DFT results

CdV2GeO6 in R3
functional: SevenNet-l3i5 (machine-learned potential)
cell volume (hexagonal axes, 30 atoms): 367.9 Å³

hexagonal close-packed Lu
functional: PET-OMAD-S (machine-learned potential)
cell volume: 54.09 Å³
number of atoms in the cell: 2

BaGd2S3 in C2/m
functional: PBEsol
cell volume (12 atoms): 286.5 Å³
volume per atom: 23.88 Å³

Sc5SiTe4 in I4/m
functional: PET-OMat-S (machine-learned potential)
cell volume: 496.2 Å³
number of formula units Z: 2
volume per atom: 24.81 Å³

Mo3W in Fm-3m
functional: PBEsol
cell volume (16 atoms): 247.0 Å³

CdPoI6 in C2/m
functional: r²SCAN+rVV10
cell volume (16 atoms): 665.0 Å³

Ni2Si in P-62m
functional: BEEF-vdW
cell volume (Z = 3): 100.3 Å³

Ta2Mo2GeSi7 in Imm2
functional: PET-OMat-S (machine-learned potential)
cell volume: 344.9 Å³
number of atoms in the cell: 24
volume per atom: 14.37 Å³